Calculated properties

dielectric-dependent PBE0 gives LuYO3 in contact with 4H-SiC (remark: a learned potential made the glass) a calculated dielectric film band gap (Eg) of 5.662 eV.
dielectric-dependent PBE0 predicts that P0.7Mg0.3O2.05 in contact with GaN (remark: a learned potential made the glass) has a calculated dielectric film band gap (Eg) of 9.38 eV.
dielectric-dependent PBE0 gives Ti0.1Sn0.9O2 in contact with Si (remark: a learned potential made the glass; this method failed its lab check) a calculated dielectric film band gap (Eg) of 3.420 eV.
dielectric-dependent PBE0 gives Nb0.7Zr0.3O2.35 in contact with GaN (remark: a learned potential made the glass) a calculated dielectric film band gap (Eg) of 5.317 eV.
dielectric-dependent PBE0 gives amorphous Ba0.7Sr0.3O1 on 4H-SiC (remark: a learned potential made the glass) a calculated dielectric film band gap (Eg) of 3.626 eV.
dielectric-dependent PBE0 gives amorphous La0.7Ta0.3O1.8 on 4H-SiC (remark: a learned potential made the glass) a calculated dielectric film band gap (Eg) of 5.67 eV.
dielectric-dependent PBE0 predicts that Nb0.8Hf0.2O2.4 in contact with InAs (remark: a learned potential made the glass; this method failed its lab check) has a calculated dielectric film band gap (Eg) of 5.139 eV.
dielectric-dependent PBE0 gives Ta0.9Zn0.1O2.35 in contact with 4H-SiC (remark: a learned potential made the glass) a calculated dielectric film band gap (Eg) of 5.492 eV.
dielectric-dependent PBE0 gives Zr0.9Al0.1O1.95 in contact with AlGaAs2 (remark: a learned potential made the glass; this method failed its lab check) a calculated dielectric film band gap (Eg) of 5.645 eV.
dielectric-dependent PBE0 predicts that Si0.7Al0.3O1.59N0.18 in contact with single-layer MoS2 (remark: a learned potential made the glass; this method failed its lab check) has a calculated dielectric film band gap (Eg) of 8.083 eV.
dielectric-dependent PBE0 gives amorphous Ti0.9Sc0.1O1.95 on GaAs (remark: a learned potential made the glass; this method failed its lab check) a calculated dielectric film band gap (Eg) of 4.767 eV.
dielectric-dependent PBE0 gives Al0.9Si0.1N1.03 in contact with 4H-SiC (remark: a learned potential made the glass) a calculated dielectric film band gap (Eg) of 3.73 eV.